Crystal, Space group, Functional, Result
thortveitite-type Sc2Ge2O7, C2/m, r2SCAN meta-GGA, volume of the conventional unit cell 274.3 Å³; number of formula units Z 2
O8SnW2, C2/c, r2SCAN+U, unit cell volume (Z = 4) 556.2 Å³
Co3IrNi, R3m, MACE-MPA-0 (machine-learned potential), "cell volume V (hexagonal axes, Z = 3) 179.4 Å³"
Al4GaN2P3, I-4m2, GGA-PBEsol, unit-cell volume 313.8 Å³; number of formula units Z 2
LuO4Y, Cm, r2SCAN meta-GGA, unit-cell volume (Z = 2) 150.8 Å³; volume per atom 12.57 Å³
Cs3F3O3W, R3, r2SCAN meta-GGA, unit cell volume (hexagonal axes) 648.8 Å³; number of atoms in the cell 30
CdF8IrLi2, Cmmm, r2SCAN meta-GGA, unit cell volume 292.3 Å³; number of formula units Z 2
Co3Cu5Pt4, P3m1, r2SCAN meta-GGA, unit cell volume 155.3 Å³; number of atoms in the cell 12
Na2Mg(SO3)2·2H2O, P-1, HSE06+D3, cell volume (17 atoms) 187.5 Å³
LiAgGa2S4, Fmm2, GGA-PBEsol, cell volume V (32 atoms) 655.7 Å³
Sr2FeReO6, Fm-3m, r2SCAN+U, volume of the unit cell (Z = 4) 490.8 Å³
Au3Be3Pd, R3c, GGA-PBEsol, "unit cell volume (hexagonal axes, 42 atoms) 554.8 Å³; volume per atom 13.21 Å³"
F27Ge4NO2Sc4, P1, r2SCAN+rVV10, cell volume V 439.7 Å³; number of formula units Z 1
A15 AuV3, Pm-3n, GGA-PBE, unit cell volume 115.6 Å³; number of formula units Z 2; volume per atom 14.45 Å³
Magnéli phase O7Ti4, -, HSE06 hybrid DFT, unit-cell volume 234.3 Å³; number of formula units Z 2
Al2NO4Ta, Pnma, r2SCAN meta-GGA, unit-cell volume (Z = 4) 343.7 Å³; volume per atom 10.74 Å³
Al4GaInN2P4, Cm, PBEsol+D3(BJ), unit cell volume 408.2 Å³; number of formula units Z 2
Ga2Ir3S2, R-3m, r2SCAN+rVV10, volume of the conventional unit cell (hexagonal axes) 334.7 Å³; number of formula units Z 3
Ba2F2NiO2, I4/mmm, r2SCAN meta-GGA, volume of the unit cell (14 atoms) 231.8 Å³; volume per atom 16.55 Å³
CI2Zr2, R-3m, r2SCAN+D4, "volume of the unit cell (hexagonal axes, Z = 3) 350.9 Å³"
Co5O8, P-3m1, r2SCAN+U+rVV10, unit cell volume 372.1 Å³; number of atoms in the cell 39
AuInP2, R3m, GGA-PBEsol, "volume of the unit cell (hexagonal axes, 12 atoms) 275.1 Å³; volume per atom 22.92 Å³"
Ag2Ba2SeTe2, C2/m, GGA-PBEsol, unit cell volume 453.6 Å³; number of atoms in the cell 14
MgP2, Cmce, GGA-PBEsol, volume of the conventional unit cell (36 atoms) 663.1 Å³